DFT results

[DFT (r2SCAN)] VKTeO5 (P2_1/c, no. 14): formation energy = -2.00 eV per atom